We ran PBEsol on trigonal Co5Pd (P-3m1) and found that its cell volume V (6 atoms) is 67.62 Å³.